Ag$_2$Ga$_2$Te$_3$Se [C2, monoclinic] by r²SCAN+rVV10 → conventional cell volume 458.4 Å³, number of formula units Z 2, volume per atom 28.65 Å³